Computed values

When Bi2Pd7Te2 (C2/m) is calculated with DFT-r2SCAN, the resistivity–mean free path product along the worst axis is 28.1 ×10⁻¹⁶ Ω m².
We ran DFT-r2SCAN on YMg2Co9 (R-3m) and found that its resistivity–mean free path product along the worst axis is 19.3 ×10⁻¹⁶ Ω m² and its spin polarization of the current is 61 %.
When Zn2Mg15Ba2 (R-3m) is calculated with DFT-r2SCAN, the resistivity–mean free path product along the worst axis is 26.8 ×10⁻¹⁶ Ω m².
We ran DFT-r2SCAN on Y2NiCu3Ga4 (P-4m2) and found that its resistivity–mean free path product along the worst axis is 18.3 ×10⁻¹⁶ Ω m².
We ran DFT-r2SCAN on Rh3CaGe2 (P6/mmm) and found that its resistivity–mean free path product along the worst axis is 29.7 ×10⁻¹⁶ Ω m².
We ran r2SCAN+U+rVV10 on Cu2CaKCl6 (P-1) and found that its resistivity–mean free path product along the worst axis is 474 ×10⁻¹⁶ Ω m² and its spin polarization of the current is -100 %.
We ran DFT-r2SCAN on Al5Co6Mn (Cmmm) and found that its resistivity–mean free path product along the worst axis is 45.9 ×10⁻¹⁶ Ω m².